## beta-germanium monotelluride
PBE results
total spin moment: 0.00 μB per formula unit